Simulation summary

La2TeO6 (P321) by r2SCAN meta-GGA -> electron effective mass in the ab plane 1.5 m_0, electron effective mass m_e* along the c direction 0.73 m_0
CaZn3(CO3)4 (R32) by r2SCAN meta-GGA -> electron effective mass in the ab plane 0.85 m_0, electron effective mass m_e* along the c direction 1.8 m_0
triclinic C8H11Br3Ti (P-1) by r2SCAN+rVV10 -> effective electron mass at 5° to the ab-plane normal 9.9 m_0, electron effective mass along an axis tilted 12 degrees from [110] 26 m_0
monoclinic SbAsO4 (P2_1/c) by r2SCAN meta-GGA -> effective mass of electrons at an angle of 17° to the crystallographic c axis 0.62 m_0, electron effective mass along b 0.78 m_0, conduction-band effective mass 17° off the bc-plane normal 1.2 m_0
monoclinic Cs2SiB4S9 (C2) by r2SCAN+rVV10 -> effective electron mass at 6° to the ab-plane normal 1.3 m_0, electron effective mass along b 1.5 m_0, electron effective mass m_e* at 6° from a 3.7 m_0
monoclinic thallium lanthanum bismuth selenide Tl2LaBiSe4 (P2/m) by r2SCAN+rVV10 -> electron effective mass along b 0.13 m_0, m_e* along [101] 0.19 m_0, electron effective mass along an axis tilted 4 degrees from [10−1] 1.1 m_0
trigonal rubidium thallium osmium fluoride RbTlOsF6 (P312) by r2SCAN meta-GGA -> electron effective mass in the ab plane 33 m_0
BaYAgTe3 (Cmcm) by r2SCAN+rVV10 -> conduction-band effective mass along a 0.33 m_0, electron effective mass along b 0.95 m_0, electron effective mass m_e* along the c direction 1.0 m_0
monoclinic strontium yttrium telluride SrY2Te4 (P2/m) by r2SCAN+rVV10 -> electron effective mass along b 0.26 m_0, m_e* along [101] 0.31 m_0, electron effective mass along an axis tilted 2 degrees from [10−1] 2.9 m_0
orthorhombic SrGdCuSe2S (Cmcm) by r2SCAN meta-GGA -> conduction-band effective mass along a 0.34 m_0, electron effective mass along b 0.80 m_0, electron effective mass m_e* along the c direction 1.6 m_0
rhombohedral calcium bismuth hafnium oxide CaBi2HfO6 (R3) by r2SCAN meta-GGA -> electron effective mass in the ab plane 0.97 m_0, electron effective mass m_e* along the c direction 0.71 m_0
YBiO4 (C2/c) by r2SCAN meta-GGA -> electron effective mass m_e* along the c direction 0.32 m_0, electron effective mass along b 0.42 m_0, electron effective mass perpendicular to the bc plane 0.46 m_0
Li2Pb2NpO6 (P-3) by r2SCAN+rVV10 -> electron effective mass in the ab plane 2.5 m_0, electron effective mass m_e* along the c direction 0.97 m_0
rhombohedral Na3Sc3GeO8 (R-3m) by r2SCAN meta-GGA -> electron effective mass in the ab plane 0.44 m_0, electron effective mass m_e* along the c direction 1.4 m_0
rhombohedral Ba3Mo2O6N2 (R-3m) by r2SCAN meta-GGA -> electron effective mass in the ab plane 1.8 m_0, electron effective mass m_e* along the c direction 1.1 m_0
monoclinic barium cobalt plutonium oxide BaCoPuO5 (C2/c) by r2SCAN+U -> effective mass of electrons at an angle of 5° to the crystallographic c axis 3.8 m_0, electron effective mass along b 5.9 m_0, conduction-band effective mass 5° off the bc-plane normal 8.6 m_0
C18H18Cu3N18Na2O6 (P-1) by r2SCAN+rVV10 -> effective mass of electrons at an angle of 4° to the crystallographic c axis 13 m_0
trigonal copper nickel aluminum fluoride CuNiAlF6 (P-31c) by r2SCAN+U -> electron effective mass in the ab plane 35 m_0
tetragonal lanthanum molybdenum oxide La2MoO5 (P4/m) by r2SCAN+U -> electron effective mass m_e* along the c direction 17 m_0
monoclinic sodium lithium zirconium selenide Na3LiZr2Se6 (C2/m) by r2SCAN meta-GGA -> electron effective mass along b 0.55 m_0, electron effective mass along an axis tilted 14 degrees from [101] 0.64 m_0, electron effective mass along an axis tilted 11 degrees from [10−1] 1.5 m_0
Bi6TeO12 (R-3) by r2SCAN meta-GGA -> electron effective mass in the ab plane 2.6 m_0, electron effective mass m_e* along the c direction 0.52 m_0
tetragonal rubidium manganese fluoride Rb3MnF7 (P4/mbm) by r2SCAN+U -> electron effective mass m_e* along the c direction 10 m_0
orthorhombic barium tantalum oxide Ba5Ta2O10 (Cmc2_1) by r2SCAN meta-GGA -> electron effective mass m_e* along the c direction 0.84 m_0, conduction-band effective mass along a 0.87 m_0, electron effective mass along b 1.1 m_0
Fr3AmF8 (I4/mmm) by r2SCAN meta-GGA -> electron effective mass in the ab plane 17 m_0
monoclinic RbLiSO4 (P2_1/c) by r2SCAN meta-GGA -> electron effective mass along b 0.57 m_0, conduction-band effective mass along a 0.57 m_0, electron effective mass m_e* along the c direction 0.62 m_0
CaAgSb (P63mc) by r2SCAN+rVV10 -> electron effective mass in the ab plane 0.29 m_0, electron effective mass m_e* along the c direction 0.89 m_0
Mn2(TeO3)Br2 (P21/m) by r2SCAN+U+rVV10 -> conduction-band effective mass 4° off the bc-plane normal 1.0 m_0, electron effective mass along b 2.5 m_0, effective mass of electrons at an angle of 4° to the crystallographic c axis 3.1 m_0
orthorhombic C4H12Cl4N2Pt (Cmce) by r2SCAN+rVV10 -> conduction-band effective mass along a 0.51 m_0, electron effective mass m_e* along the c direction 0.71 m_0
Y2CoPtO6 (P21/c) by r2SCAN+U -> electron effective mass along b 1.5 m_0, electron effective mass m_e* at 4° from a 3.6 m_0, effective electron mass at 4° to the ab-plane normal 3.8 m_0
tetragonal barium gold phosphide Ba8AuP5 (I-4) by r2SCAN+rVV10 -> electron effective mass in the ab plane 10 m_0, electron effective mass m_e* along the c direction 0.47 m_0
monoclinic Nd3O3(PO4) (C2/m) by r2SCAN meta-GGA -> electron effective mass along b 0.76 m_0, m_e* along [10−1] 0.77 m_0, electron effective mass along an axis tilted 3 degrees from [101] 0.85 m_0
orthorhombic francium palladium arsenide Fr2PdAs2 (Cmcm) by r2SCAN+rVV10 -> conduction-band effective mass along a 0.55 m_0, electron effective mass m_e* along the c direction 0.84 m_0, electron effective mass along b 1.1 m_0